First-principles data

- Sr-Zn-Bi compound SrZnBi₂ (No. 139), (001) surface, terminated by half a plane of Bi, with Sr beneath: r²SCAN+rVV10 direction-averaged surface stress (tensile positive) -0.3 N/m
- Ni₄PdAlP (nickel palladium aluminum phosphide) (No. 123), (100) surface, terminated by half a plane of Ni₂Al, with Ni₂PdP beneath: DFT (r2SCAN) direction-averaged surface stress (tensile positive) 1.1 N/m
- Ni-Pt compound NiPt₂ (No. 139), (001) surface, Pt-terminated, with Ni beneath: DFT (r2SCAN) direction-averaged surface stress (tensile positive) 3.6 N/m
- LaAl₂Ge₂ (lanthanum aluminum germanide) (No. 164), (101̄1) surface, Al-terminated, with Ge beneath: DFT (r2SCAN) direction-averaged surface stress (tensile positive) 0.0 N/m
- ThOs₂B₂ (thorium osmium boride) (No. 70), (111) surface, Th-terminated, with B beneath: DFT (r2SCAN) direction-averaged surface stress (tensile positive) 2.5 N/m
- CaIrO₃ (calcium iridium oxide) (No. 62), (001) surface, terminated by 2 O, with O beneath: DFT (r2SCAN) direction-averaged surface stress (tensile positive) 1.8 N/m
- Sr-Pd-Sn compound Sr₃Pd₂Sn₄ (No. 12), (001) surface, Sr-terminated, with Sn beneath: DFT (r2SCAN) direction-averaged surface stress (tensile positive) 1.9 N/m
- Sc₂Te₃ (scandium telluride) (No. 70), (103) surface, Sc₂Te₃-terminated, with Sc₂Te₃ beneath: r²SCAN+rVV10 direction-averaged surface stress (tensile positive) 0.7 N/m